DFT results

r2SCAN meta-GGA gives the zirconium tantalum carbide ZrTa2C (Cmmm) (+1% biaxial strain in the (001) plane) a mean density of states in a window of roughly ±0.2 eV centred on E_F of 0.546 states/eV per atom, a mean carrier speed at the Fermi energy of 3.773 10⁵ m/s, a strain energy per atom of 4.437 meV per atom and a mean biaxial stress (tension positive) of 4.251 GPa.